DFT results

formula	space group	functional	result
K2HfWO6	Fm-3m, no. 225	hybrid DFT (HSE06)	unit cell volume (40 atoms) 513.7 Å³
Ba3Ag2AuP3	Cmcm, no. 63	r²SCAN+rVV10	unit cell volume 920.5 Å³; number of formula units Z 4; volume per atom 25.57 Å³
InGaNAs	P3m1, no. 156	MACE-MPA-0 (machine-learned potential)	unit cell volume (Z = 1) 78.09 Å³
CaAg2Te2	P-3m1, no. 164	mBEEF	unit cell volume (5 atoms) 138.5 Å³; volume per atom 27.70 Å³
LiSrP	P63/mmc, no. 194	hybrid DFT (HSE06)	unit cell volume 132.4 Å³; number of formula units Z 2
In2GaAlSb4	P-4m2	DFT (r2SCAN)	unit cell volume 256.4 Å³; number of atoms in the cell 8; volume per atom 32.05 Å³
NiCo5Ge3	P63/mcm, no. 193	SevenNet-l3i5 (machine-learned potential)	unit cell volume 209.3 Å³; number of atoms in the cell 18
TbCoGa5	P4/mmm	DFT (PBE)	unit cell volume 122.7 Å³; number of atoms in the cell 7
Sr4Pd8Bi3Sb	Fmm2, no. 42	DFT (PBEsol)	unit cell volume (64 atoms) 1506 Å³
Fe4Co5	I4/mmm, no. 139	DFT (r2SCAN)	unit cell volume 204.5 Å³; number of atoms in the cell 18
fluorite-type CoSi2	Fm-3m	RPBE	unit cell volume (12 atoms) 157.4 Å³
zinc-blende ZnO	-	rigid-ion Morse (force field)	unit cell volume (Z = 4) 93.24 Å³
LiMgLaPd2	F222, no. 22	optB88-vdW	unit cell volume 412.5 Å³; number of atoms in the cell 20
Ta2NbSn3Se6	P-62m, no. 189	hybrid DFT (HSE06)	unit cell volume (Z = 1) 281.2 Å³
Cs5OCl2F	Cmc21, no. 36	r²SCAN+rVV10	unit cell volume (36 atoms) 1243 Å³
Ba3BiAs	Pnma, no. 62	DFT (r2SCAN)	unit cell volume 910.8 Å³; number of formula units Z 4